First-principles data

Ba$_2$Sc$_2$O$_5$ in Pbam, at a pressure of 6 GPa by GLLB-SC → calculated bandgap energy 6.0 eV
ZrNb$_3$Al$_2$C$_2$ in P3m1 by HSE → calculated bandgap energy 0.0 eV